First-principles data

Calculations on Ag2Cl7K3 (space group I4/mmm) with r2SCAN+rVV10 yield a permittivity at 633 nm (ε1) of -0.30 and a permittivity at 633 nm (ε2) of 0.77.
With r2SCAN meta-GGA, we obtain for AgGe2Sr2 (space group C2/m) a colour CIELAB (L*) of 70, a colour CIELAB (a*) of -2, a colour CIELAB (b*) of -4 and a colour CIELAB (C*) of 4.
With r2SCAN meta-GGA, we obtain for CNZr2 (space group P4/mmm) a highest mode slope of 3.3 cm-1/GPa, a highest mode Gruneisen parameter of 1.59, a least Gruneisen parameter of modes from 50 cm-1 of 1.44 and a bulk modulus of 248 GPa.
With DFT-LDA, we obtain for a tantalum dopant on a bismuth site in bismuth germanate (Bi4Ge3O12) (space group I-43d) (1 in 8) (remark: doubtful: the moment doesn't fit the electron count, so bands are partly filled on this k-mesh) a theoretical widest gap near the Fermi level of 2.268 eV and a theoretical gap between filled and empty levels of 0.000 eV. In the lab, undoped Bi4Ge3O12 (eulytite, I-43d) shows a band gap of 4.1 eV (298 K, approximate value).
Calculations on the 4H SiC(10-10)/hexagonal AlN(10-10) heterojunction, coincidence cell 2 with r2SCAN+rVV10 with HSE06 band edges yield a valence offset (film less substrate) of 0.756 eV and a conduction offset (film less substrate) of -1.75 eV.
Calculations on Mg2HgZnSeTe3 (space group Pm) with HSE06 hybrid DFT yield a volume of 31.1 Å³/atom.
Calculations on Na2CuSbS4 (space group I-42m) with HSE06 hybrid DFT yield a theoretical band gap of 1.96 eV.
Calculations on TmAgP2Se6 (space group P-31c) with HSE06 hybrid DFT (remark: 4f levels left out) yield a theoretical least direct gap of 2.60 eV.
Calculations on amorphous Ge–Te (35 at.% Ge and 65 at.% Te) with r2SCAN meta-GGA (remark: a learned potential made the glass) yield a static dielectric constant of 28.086.
Calculations on ClGaI2Sn (space group Cmcm) with r2SCAN+rVV10 yield a hole mass (along a) of 0.42 m_e, a hole mass (along b) of 0.47 m_e and a hole mass (along c) of 0.92 m_e.
With HSE06 hybrid DFT, we obtain for AsAuMg2 (space group Amm2) a theoretical band gap of 0.00 eV.
Calculations on ScNb2Fe9 (space group R-3m) with r2SCAN meta-GGA yield a log moment slope with log volume of 1.08 and a hydrostatic bulk modulus of 158 GPa.